Calculated properties

formula & space group & system & functional & remark & result \\
\hline
Mn7F16 & R-3 & - & r2SCAN+U & - & square root of the per-axis mean-square displacement (MSD) of Mn at 298 K 0.098 Å; square root of the per-axis mean-square displacement (MSD) of F at 298 K 0.129 Å \\
NdNi2SbO6 & C2/m & - & r2SCAN+U+rVV10 & 4f moments left out & largest atom-resolved magnetic moment 1.68 Bohr magnetons; magnetisation μ_0M 0.00 T; ferromagnetic stabilization energy relative to the lowest competing magnetic order -2 meV per magnetic atom \\
CaPdAlSi2 & I-4m2 & +3.6% biaxial strain in the (100) plane, other dimensions held & r2SCAN & - & softest optical mode frequency at q = 0 (negative if unstable) 58.58 cm^-1 \\
CoI3 & R-3 & at 3 GPa & vdW-DF-cx & - & softest optical mode frequency at q = 0 (negative if unstable) 72.81 cm^-1 \\
InAs3Se6 & P2_1/m & - & r2SCAN+rVV10 & - & volume 25.3 Å^3/atom \\
melt-quenched amorphous Zn31.2Ga8.6Sn5.4O54.9 & - & - & r2SCAN+rVV10 & a learned potential made the glass; this method failed its lab check; its conductivities tend to be low & Allen-Feldman thermal conductivity at 100 K 0.468 W/m·K; Allen-Feldman thermal conductivity at 150 K 0.602 W/m·K; Allen-Feldman thermal conductivity at 200 K 0.690 W/m·K; Allen-Feldman thermal conductivity at 250 K 0.750 W/m·K; Allen-Feldman thermal conductivity at 400 K 0.840 W/m·K; Allen-Feldman thermal conductivity at 500 K 0.867 W/m·K \\
MnGe2Se4 & Cm & - & HSE06 & - & calculated energy band gap 0.00 eV \\
Mn3Fe2O8 & C2/m & - & r2SCAN+U & - & magnetisation μ_0M 0.086 T \\
LaAl4 & I4/mmm & - & r2SCAN+rVV10 & - & calculated energy band gap 0.00 eV \\
amorphous Y0.38B0.31Si0.31O1.655 & - & - & r2SCAN with HSE06's shift & a learned potential made the glass & calculated Tauc gap 6.47 eV; real part of the refractive index at 633 nm 1.702 \\
Bi2CdZrO6 & R3 & - & r2SCAN & - & 6s orbital population per Bi atom (occupied states) 1.8; band center ε_6s − E_VBM of occupied Bi states -8.12 eV; 6p orbital population per Bi atom (occupied states) 1.3; band center ε_6p − E_VBM of occupied Bi states -3.46 eV; 4d orbital population per Cd atom (occupied states) 9.9; band center ε_4d − E_VBM of occupied Cd states -6.56 eV \\
Ru2RhGa3 & Cmmm & - & r2SCAN & - & ε_2^inter(3 eV) 11; ε_2^inter(5 eV) 5.8 \\
Mo4Fe2Si5 & Ibam & - & r2SCAN & - & avg. Bader charge (Mo) 0.31 e; avg. Bader charge (Fe) 0.10 e; avg. Bader charge (Si) -0.29 e \\
Cu2C5NH4SBr & Pc & - & r2SCAN & - & avg. Bader charge (N) -1.32 e; avg. Bader charge (H) 0.08 e; avg. Bader charge (Cu) 0.54 e; avg. Bader charge (C) 0.17 e; avg. Bader charge (S) -0.38 e; avg. Bader charge (Br) -0.58 e \\
CaHfIr & P4/nmm & tantalum-on-hafnium substitution, substitution level 1/8 & r2SCAN+SOC & - & energy of substitution 0.57 eV \\
Na2LiRhH6 & P-3m1 & - & r2SCAN shifted to the HSE06 gap & - & RI (long-wavelength limit) 1.80; electronic contribution to the dielectric constant 3.23; index of refraction n for 589 nm light 1.85; double refraction at long wavelengths 0.056; birefringence at 589 nm 0.064; constringence 22 \\